[DFT-r2SCAN] AlB2-type ThAl2: compression modulus = 91 GPa
[DFT-PBEsol] monoclinic MgCd2ZnSe4 (space group #6): hole conductivity effective mass (directional harmonic mean) = 0.293 m_e, Voigt–Reuss–Hill shear modulus = 16.87 GPa, Hill-averaged Young's modulus = 45.73 GPa, VRH Poisson's ratio = 0.356, longitudinal wave velocity of the polycrystalline aggregate = 3.879 km/s
[r2SCAN + spin-orbit coupling] orthorhombic CoPd (space group #65): magnetization due to electron spin = 1.07 T; vs experiment: CoPd (phase not stated): saturation moment per atom = 1.16 μB
[r2SCAN+rVV10] NiTe2(0001) [P-3m1] on top of CdO(100) [Fm-3m] (remark: this method failed a lab check: work of separation): ideal work of separation (W_sep) = 0.644 J/m²
[DFT-r2SCAN] hexagonal Ti2PdPtAl2 (space group #187): Drude plasma frequency = 3.05 eV, √⟨v_F²⟩ = 3.53 ×10⁵ m/s, ρλ = 19.9 ×10⁻¹⁶ Ω m², minimum plasma frequency = 2.33 eV, largest principal plasma frequency = 3.35 eV, figure of merit ρλ along the optimal transport axis = 17.0 ×10⁻¹⁶ Ω m²
[DFT-r2SCAN] tetragonal Sc3Ni2Zn (space group #123): real relative permittivity (n² − k²) at 633 nm = -0.31, imaginary permittivity ε″ at 633 nm = 6.8
[DFT-r2SCAN] Zr2AlSi2 (space group P4/mbm), (100) surface: surface energy σ = 1.34 J/m²
[HSE06 + spin-orbit coupling] kesterite Cu2BeSnSe4, conduction electrons: peak thermoelectric power factor per relaxation time at room temperature for a thermopower magnitude of 100 μV/K or more = 4.5 ×10¹⁰ W/(m K² s)
[PET-OMat-S (machine-learned potential)] rhombohedral Sc2In2GaN5 (space group #166): Voigt–Reuss–Hill shear modulus = 78.45 GPa, Hill-averaged Young's modulus = 205.3 GPa, elastic tensor component C11 = 332.4 GPa, elastic tensor component C12 = 125.0 GPa, elastic tensor component C13 = 85.97 GPa, elastic tensor component C33 = 350.1 GPa
[PET-OMat-S (machine-learned potential)] tetragonal Ba2CoAuN (space group #123): softest optical mode frequency at q = 0 (negative if unstable) = 44.98 cm^-1
[r2SCAN's bands fitted to HSE06's (with spin-orbit coupling)] orthorhombic HgAsP (space group #33), temperature: 900, bands: hse06, carriers: electrons, doping: 19: HSE06 band gap of the underlying bands, including spin–orbit coupling = 1.24 eV
[DFT-r2SCAN] cubic HfIrPtZn (space group #216): reflectance (λ = 450 nm) = 36 %, reflectance (λ = 550 nm) = 39 %, reflectance (λ = 633 nm) = 54 %, reflectance (λ = 650 nm) = 55 %
[DFT-r2SCAN] monoclinic La2Ni2Ga (space group #15): EFG tensor eigenvalue Vzz for La = 10.7 ×10²¹ V/m², EFG asymmetry parameter η at the La site = 0.64, abs(CQ) for La = 53.5 MHz, highest-frequency La NQR line = 11.0 MHz, EFG tensor eigenvalue Vzz for Ni = 7.56 ×10²¹ V/m², EFG asymmetry parameter η at the Ni site = 0.10
[r2SCAN+U] monoclinic vanadyl molybdate (VMoO5) (space group #8), at a temperature of 600 K: lattice thermal conductivity κL in the a direction = 2.9 W/(m·K), lattice thermal conductivity κl in the b direction = 6.3 W/(m·K), LTC along the c-axis = 2.8 W/(m·K)
[DFT-r2SCAN] orthorhombic Zr3CP (space group #63): EFG tensor eigenvalue Vzz for C = -0.45 ×10²¹ V/m², EFG asymmetry parameter η at the C site = 0.35, EFG tensor eigenvalue Vzz for P = -2.66 ×10²¹ V/m², EFG asymmetry parameter η at the P site = 0.23
[DFT-r2SCAN] Ag2HgSiS4 (space group I-42m): V/N = 22.4 Å³ per atom